First-principles data

With DFT-r2SCAN, we obtain for intermetallic LaPtCuAl5 [Imm2, No. 44] an electric field gradient Vzz at La of 12.9 ×10²¹ V/m², a La quadrupolar asymmetry parameter ηQ of 0.09, an absolute value of eQV_zz/h at the lanthanum nucleus of 64.1 MHz, a position of the highest-frequency peak in the lanthanum NQR spectrum of 13.7 MHz and an electric field gradient Vzz at Cu of -0.65 ×10²¹ V/m². Calculations on Zn2Fe(PO4)2 [P-1, No. 2] with r2SCAN+U yield an electric field gradient Vzz at P of -1.43 ×10²¹ V/m² and a P quadrupolar asymmetry parameter ηQ of 0.20. With DFT-r2SCAN, we obtain for lanthanum copper zinc germanide (LaCuZnGe2) [I-4m2, No. 119] an electric field gradient Vzz at Ge of 9.30 ×10²¹ V/m², a Ge quadrupolar asymmetry parameter ηQ of 0.37, an absolute value of eQV_zz/h at the germanium nucleus of 44.1 MHz and a position of the highest-frequency peak in the germanium NQR spectrum of 7.26 MHz. Calculations on Cu3Sn4O12 [Im-3] with DFT-r2SCAN yield an electric field gradient Vzz at O of -12.6 ×10²¹ V/m², an O quadrupolar asymmetry parameter ηQ of 0.12, an absolute value of eQV_zz/h at the oxygen nucleus of 7.81 MHz and a position of the highest-frequency peak in the oxygen NQR spectrum of 2.34 MHz. Calculations on Y2FeRh2Ir2B4 [Fmmm, No. 69] with DFT-r2SCAN yield an electric field gradient Vzz at Y of 8.45 ×10²¹ V/m², an Y quadrupolar asymmetry parameter ηQ of 0.96, an electric field gradient Vzz at Fe of -3.95 ×10²¹ V/m² and an electric field gradient Vzz at Rh of -4.95 ×10²¹ V/m². With DFT-r2SCAN, we obtain for intermetallic ScZr3 [Pmmn, No. 59] an electric field gradient Vzz at Sc of 1.96 ×10²¹ V/m², a Sc quadrupolar asymmetry parameter ηQ of 0.18, an absolute value of eQV_zz/h at the scandium nucleus of 10.4 MHz and a position of the highest-frequency peak in the scandium NQR spectrum of 2.23 MHz. With DFT-r2SCAN, we obtain for Gd2MgO2Se2 [P42/nmc, No. 137] an electric field gradient Vzz at Se of -6.49 ×10²¹ V/m² and a Se quadrupolar asymmetry parameter ηQ of 0.82. Calculations on CsAu(NH3) [C2/c, No. 15] with DFT-r2SCAN yield an electric field gradient Vzz at Cs of -4.78 ×10²¹ V/m², a Cs quadrupolar asymmetry parameter ηQ of 0.78, an absolute value of eQV_zz/h at the cesium nucleus of 0.397 MHz, a position of the highest-frequency peak in the cesium NQR spectrum of 0.080 MHz, an electric field gradient Vzz at N of -7.53 ×10²¹ V/m² and a N quadrupolar asymmetry parameter ηQ of 0.07. With r2SCAN+rVV10, we obtain for strontium indium nitride (Sr2InN) [P21/m, No. 11] an electric field gradient Vzz at N of 0.99 ×10²¹ V/m², an absolute value of eQV_zz/h at the nitrogen nucleus of 0.488 MHz and a position of the highest-frequency peak in the nitrogen NQR spectrum of 0.384 MHz. With DFT-r2SCAN, we obtain for intermetallic SrPtZn4 [P-6m2, No. 187] an electric field gradient Vzz at Sr of 8.12 ×10²¹ V/m², a Sr quadrupolar asymmetry parameter ηQ of 0.00, an absolute value of eQV_zz/h at the strontium nucleus of 59.9 MHz and a position of the highest-frequency peak in the strontium NQR spectrum of 9.98 MHz. With r2SCAN+U+rVV10, we obtain for Mn(HSO4)2·H2O [P21/c, No. 14] an electric field gradient Vzz at Mn of -1.06 ×10²¹ V/m², a Mn quadrupolar asymmetry parameter ηQ of 0.36, an absolute value of eQV_zz/h at the manganese nucleus of 8.47 MHz and a position of the highest-frequency peak in the manganese NQR spectrum of 2.48 MHz. Calculations on copper iridium fluoride (CuIrF6) [P-1, No. 2] with r2SCAN+U yield an electric field gradient Vzz at Cu of 25.5 ×10²¹ V/m², a Cu quadrupolar asymmetry parameter ηQ of 0.53, an absolute value of eQV_zz/h at the copper nucleus of 136 MHz and a position of the highest-frequency peak in the copper NQR spectrum of 70.9 MHz.